First-principles data

HfRhPtIn [I-4m2, no. 119] by r2SCAN+SOC => unit cell volume 135.9 Å³, number of formula units Z 2
DyCoSn [Pnma] by r2SCAN+rVV10 => volume of the unit cell 246.2 Å³, number of atoms in the cell 12, volume per atom 20.52 Å³
WSn3STe7 [Pm, no. 6] by rev-vdW-DF2 => conventional cell volume 355.1 Å³, number of atoms in the cell 12, volume per atom 29.59 Å³
YLuNb2O8 [P1, no. 1] by PBE => volume of the unit cell 144.3 Å³, number of atoms in the cell 12
Ga3AlP3N [R3m] by PBEsol => unit cell volume (hexagonal axes, Z = 3) 422.8 Å³, volume per atom 17.62 Å³
Sr2Ag4AlPbGe2 [C2] by r2SCAN+rVV10 => unit cell volume 450.7 Å³, number of formula units Z 2
Pt2Te3 [R-3m] by r2SCAN+rVV10 => volume of the unit cell (hexagonal axes, Z = 6) 720.0 Å³
rock-salt SnSe [Fm-3m] by AM05 => volume of the unit cell (8 atoms) 210.9 Å³
Cs2CuCrO4 [Cmc21, no. 36] by PBE+U => unit-cell volume 643.5 Å³, number of formula units Z 4
La3FeAl2O9 [P4/mmm, no. 123] by MACE-MPA-0 (machine-learned potential) => unit cell volume 172.1 Å³, number of formula units Z 1
Sr3PtIn3Sn2 [P-62m, no. 189] by PBEsol => unit cell volume 241.9 Å³, number of atoms in the cell 9
Ba2CaSrNb2O9 [P-3m1, no. 164] by r2SCAN+D3(BJ) => conventional cell volume 226.7 Å³, number of formula units Z 1
tetragonal KNbO3 by PBEsol => unit cell volume 64.01 Å³, number of atoms in the cell 5
MgPd5Cd2 [I4/mmm, no. 139] by r2SCAN+rVV10 => volume of the unit cell 253.3 Å³, number of formula units Z 2
NiSe2 [C2/m, no. 12] by r²SCAN => cell volume V (18 atoms) 325.3 Å³, volume per atom 18.07 Å³
Hf2Ni3CuAl2 [P3m1, no. 156] by r²SCAN => unit-cell volume (Z = 1) 115.2 Å³